Computed values

cubic NbAgCo4 [F-43m], cell parameters taken from NbAgCu4 / GGA-PBEsol / lowest q = 0 optical phonon frequency ν_opt (minus sign if imaginary): 123.1 cm^-1